First-principles data

- GdSeI (Pmmn): r2SCAN+rVV10 b-axis electron effective mass 3.7 m₀, conduction-band effective mass along a 4.1 m₀, electron effective mass along [001] 32 m₀
- C16H15AgClN3 (P-1): r2SCAN+rVV10 electron m* at 2° relative to [1−10] 8.5 m₀, electron effective mass at 27° from the a axis 13 m₀
- Rb$_{3}$RhO$_{3}$ (Cmcm): r2SCAN conduction-band effective mass along a 1.3 m₀, b-axis electron effective mass 11 m₀, electron effective mass along [001] 25 m₀
- Ca$_{3}$MoO$_{6}$ (R-3): r2SCAN electron eff. mass (ab plane) 2.3 m₀, electron effective mass along [001] 2.9 m₀
- Rb2CeYSe4 (P2/m): r2SCAN+rVV10 electron effective mass at 4° from the a axis 1.4 m₀, b-axis electron effective mass 1.5 m₀, m$_{e}$* at 4° from the ab-plane normal 1.6 m₀
- Na$_{2}$CaNpF$_{8}$ (I-4m2): r2SCAN electron eff. mass (ab plane) 39 m₀
- Ti$_{4}$O$_{5}$ (I4/m): r2SCAN+U electron eff. mass (ab plane) 1.0 m₀, electron effective mass along [001] 1.4 m₀
- Cs$_{2}$As$_{3}$ (Fmmm): r2SCAN+rVV10 electron effective mass along [001] 0.43 m₀, b-axis electron effective mass 0.94 m₀, conduction-band effective mass along a 1.9 m₀
- CsBr$_{2}$F$_{7}$ (P2$_{1}$/c): r2SCAN electron m* at 15° relative to [10−1] 9.3 m₀, b-axis electron effective mass 35 m₀
- RaSrPdF$_{6}$ (Aea2): r2SCAN b-axis electron effective mass 18 m₀, conduction-band effective mass along a 18 m₀
- TlIn(SeO$_{4}$)$_{2}$ (C2/m): r2SCAN b-axis electron effective mass 0.41 m₀, electron m* at 13° relative to [10−1] 0.56 m₀, electron m* at 12° relative to [101] 0.71 m₀
- TlSrPS$_{4}$ (Pnma): r2SCAN+rVV10 electron effective mass along [001] 0.37 m₀, conduction-band effective mass along a 0.38 m₀, b-axis electron effective mass 0.57 m₀
- C$_{17}$H$_{16}$AgClN$_{2}$ (P-1): r2SCAN+rVV10 electron effective mass at 18° from the a axis 1.3 m₀, effective mass of electrons (22° from the normal to the a–c plane) 1.8 m₀, m$_{e}$* at 15° from the ab-plane normal 3.9 m₀
- Cs$_{4}$TiS$_{4}$ (P4$_{2}$/nmc): r2SCAN+rVV10 electron eff. mass (ab plane) 8.0 m₀, electron effective mass along [001] 15 m₀
- La$_{3}$CuO$_{6}$ (P2/m): r2SCAN b-axis electron effective mass 1.0 m₀, conduction-band effective mass along a 2.5 m₀
- ErAcO$_{3}$ (Pnma): r2SCAN b-axis electron effective mass 0.35 m₀, conduction-band effective mass along a 0.36 m₀, electron effective mass along [001] 0.38 m₀
- AgNi(CO$_{3}$)$_{2}$ (C2/c): r2SCAN+U electron m* at 10° relative to [101] 4.7 m₀, electron m* at 6° relative to [10−1] 7.9 m₀
- C$_{11}$H$_{14}$AuCl$_{4}$NOS (P-1): r2SCAN+rVV10 electron m* at 30° relative to [111] 13 m₀, electron m* at 5° relative to [1−10] 44 m₀
- C$_{3}$H$_{6}$CdO$_{6}$ (C2/c): r2SCAN+rVV10 b-axis electron effective mass 1.5 m₀, electron effective mass at 9° from the normal to the bc plane 2.6 m₀, effective electron mass at 9° to the c direction 3.5 m₀
- Ag$_{3}$Br$_{2}$Cl (P3m1): r2SCAN+rVV10 electron eff. mass (ab plane) 0.27 m₀, electron effective mass along [001] 0.28 m₀
- TlNpSn$_{2}$Cl$_{8}$ (P-1): r2SCAN+rVV10 m$_{e}$* at 22° from b 24 m₀, electron effective mass at 24° from the a axis 35 m₀
- Rb$_{2}$SnBr$_{2}$Cl$_{4}$ (I4/mmm): r2SCAN+rVV10 electron eff. mass (ab plane) 0.49 m₀, electron effective mass along [001] 0.37 m₀
- Rb3NpPu2S6 (C2/m): r2SCAN+rVV10 b-axis electron effective mass 7.6 m₀, conduction-band effective mass along a 7.7 m₀
- CsH$_{3}$P$_{2}$O$_{6}$ (P-1): r2SCAN electron m* at 15° relative to [1−11] 1.1 m₀, electron m* at 11° relative to [110] 1.8 m₀, electron m* at 5° relative to [1−1−1] 2.4 m₀
- Rb$_{3}$YAc$_{2}$S$_{6}$ (C2/m): r2SCAN+rVV10 b-axis electron effective mass 0.55 m₀, electron effective mass at 14° from the normal to the bc plane 0.58 m₀, effective electron mass at 14° to the c direction 0.69 m₀
- CsRbSiTe2S (C2/m): r2SCAN+rVV10 electron m* at 14° relative to [101] 0.77 m₀, b-axis electron effective mass 1.2 m₀, electron m* at 9° relative to [10−1] 1.9 m₀
- Mg$_{2}$CdP$_{2}$ (P3m1): r2SCAN electron eff. mass (ab plane) 0.27 m₀, electron effective mass along [001] 0.28 m₀
- C7H9N2O4P (P-1): r2SCAN+rVV10 conduction-band effective mass along a 2.2 m₀, electron m* at 10° relative to [01−1] 16 m₀, electron m* at 19° relative to [011] 28 m₀
- Na3Cr2SbS6 (C2/m): r2SCAN electron m* at 8° relative to [101] 1.0 m₀, b-axis electron effective mass 1.5 m₀, electron m* at 12° relative to [10−1] 3.8 m₀
- LiCdF4 (P-1): r2SCAN m$_{e}$* at 6° from the ab-plane normal 4.0 m₀, m$_{e}$* at 8° from b 22 m₀, electron effective mass at 3° from the a axis 39 m₀
- Ba$_{2}$In$_{2}$O$_{5}$ (P4/mmm): r2SCAN electron eff. mass (ab plane) 0.20 m₀, electron effective mass along [001] 0.33 m₀
- Li$_{2}$Ni$_{3}$F$_{8}$ (C2/m): r2SCAN+U b-axis electron effective mass 4.5 m₀, effective electron mass at 6° to the c direction 15 m₀, electron effective mass at 6° from the normal to the bc plane 38 m₀